Task: estimate the DFT-r2SCAN result for monoclinic La$_4$Ru$_2$Au in Cc.
Answer: mean Bader charge (La) 1.15 e, mean Bader charge (Ru) -1.60 e and mean Bader charge (Au) -1.40 e

Task: estimate the DFT-r2SCAN result for orthorhombic YCo$_5$P$_3$ in Cmcm.
Answer: mean Bader charge (Y) 1.79 e, mean Bader charge (Co) 0.06 e and mean Bader charge (P) -0.69 e